{"compound": "SrNiSn2Ge", "space_group": "I4mm", "method": "hybrid DFT (HSE06)", "conventional cell volume [Å³]": 224.7, "number of formula units Z": 2}
{"compound": "ZrVSe4", "space_group": "P2/m", "method": "DFT (LDA)", "conventional cell volume [Å³]": 125.3, "number of formula units Z": 1}
{"compound": "BaZnGe", "space_group": "Cmcm", "method": "SevenNet-0 (machine-learned potential)", "conventional cell volume (12 atoms) [Å³]": 340.7}
{"compound": "Au2In3", "space_group": "P63/mmc", "method": "DFT (r2SCAN)", "conventional cell volume (10 atoms) [Å³]": 231.7}
{"compound": "KZnCrO3", "space_group": "R3m", "method": "DFT (r2SCAN)", "conventional cell volume (hexagonal axes, 36 atoms) [Å³]": 430.2}
{"compound": "CaFe2(CO3)4", "space_group": "P-1", "method": "DFT (r2SCAN)", "conventional cell volume (Z = 1) [Å³]": 211.1}
{"compound": "TbCrTeO6", "space_group": "P-31c", "method": "r2SCAN+U", "conventional cell volume (Z = 2) [Å³]": 222.5}
{"compound": "LuSeCl", "space_group": "F-43m", "method": "DFT (r2SCAN)", "conventional cell volume (Z = 4) [Å³]": 294.7, "volume per atom [Å³]": 24.55}
{"compound": "PtNiSi", "space_group": "P63/mmc", "method": "DFT-PBE", "conventional cell volume [Å³]": 77.05, "number of atoms in the cell": 6, "volume per atom [Å³]": 12.84}
{"compound": "Ag5Pd3", "space_group": "C2/m", "method": "DFT-PBEsol", "conventional cell volume [Å³]": 252.5, "number of formula units Z": 2}
{"compound": "Ga6N2SbAs3", "space_group": "P1", "method": "DFT-PBEsol", "conventional cell volume (12 atoms) [Å³]": 228.2}
{"compound": "Ba3Sr2Ti5O15", "space_group": "C2/m", "method": "revPBE+D3", "conventional cell volume (50 atoms) [Å³]": 621.5}
{"compound": "MoIr", "space_group": "P4/mmm", "method": "PBEsol+SOC", "conventional cell volume [Å³]": 29.08, "number of formula units Z": 1}
{"compound": "MgPt(BO3)2", "space_group": "R-3", "method": "DFT (r2SCAN)", "conventional cell volume (hexagonal axes) [Å³]": 276.6, "number of atoms in the cell": 30}
{"compound": "TlGaPAs", "space_group": "R3m", "method": "DFT-PBE", "conventional cell volume (hexagonal axes) [Å³]": 316.7, "number of formula units Z": 3, "volume per atom [Å³]": 26.39}
{"compound": "nickel trialuminide (NiAl3)", "space_group": "Cmcm", "method": "DFT-PBE", "conventional cell volume (16 atoms) [Å³]": 237.1}
{"compound": "NbMo3", "space_group": "P4/mmm", "method": "DFT (LDA)", "conventional cell volume [Å³]": 61.76, "number of atoms in the cell": 4}
{"compound": "HfZrPd2", "space_group": "Amm2", "method": "DFT (r2SCAN)", "conventional cell volume [Å³]": 149.9, "number of formula units Z": 2}
{"compound": "Tl2LiYI6", "space_group": "Fm-3m", "method": "N12", "conventional cell volume (40 atoms) [Å³]": 1598}
{"compound": "Ti6OF", "space_group": "P-31c", "method": "DFT (r2SCAN)", "conventional cell volume [Å³]": 221.8, "number of formula units Z": 2}
{"compound": "Mo2TeSe2S", "space_group": "P3m1", "method": "r2SCAN+rVV10", "conventional cell volume [Å³]": 253.1, "number of formula units Z": 2}
{"compound": "La3Al", "space_group": "I4/mmm", "method": "DFT-PBEsol", "conventional cell volume [Å³]": 229.8, "number of atoms in the cell": 8}
{"compound": "gadolinium niobate (GdNbO4)", "space_group": "C2/c", "method": "DFT (r2SCAN)", "conventional cell volume (Z = 4) [Å³]": 304.8, "volume per atom [Å³]": 12.70}
{"compound": "Ba2Pt3Cu", "space_group": "R-3m", "method": "r2SCAN+SOC", "conventional cell volume (hexagonal axes) [Å³]": 375.8, "number of atoms in the cell": 18}
{"compound": "Zn3SeTe2", "space_group": "P63mc", "method": "PET-OMat-S (machine-learned potential)", "conventional cell volume [Å³]": 331.1, "number of atoms in the cell": 12}
{"compound": "Zr5Ni2Pt", "space_group": "P-4m2", "method": "EAM (force field)", "conventional cell volume (8 atoms) [Å³]": 151.1, "volume per atom [Å³]": 18.89}
{"compound": "Rb2CdZnF6", "space_group": "Fm-3m", "method": "PBEsol+D3", "conventional cell volume [Å³]": 608.7, "number of formula units Z": 4}
{"compound": "1T-tin diselenide", "space_group": "P-3m1", "method": "DFT (LDA)", "conventional cell volume (Z = 1) [Å³]": 73.96, "volume per atom [Å³]": 24.65}
{"compound": "SrPd3Au2", "space_group": "Cmmm", "method": "OFR2", "conventional cell volume [Å³]": 230.7, "number of atoms in the cell": 12}
{"compound": "BiMnS3", "space_group": "C2/m", "method": "rev-vdW-DF2", "conventional cell volume [Å³]": 433.1, "number of atoms in the cell": 20}
{"compound": "CuRhPt4Al6", "space_group": "I4/mmm", "method": "DFT-PBEsol", "conventional cell volume (Z = 2) [Å³]": 337.4}
{"compound": "Cd8Zn2S2Te5Se3", "space_group": "C2", "method": "DFT-PBEsol", "conventional cell volume [Å³]": 1164, "number of formula units Z": 2}